Task: estimate the r²SCAN+rVV10 result for Ta7TeS13 [R3] (metal: Li, role: anode).
Answer: V_avg (vs. Li, lower cutoff 0.05 V) 1.34 V, specific capacity Q for Li at potentials ≥ 0.05 V 414 mAh/g and ΔV/V0 after Li uptake to a lower cutoff of 0.05 V 84 %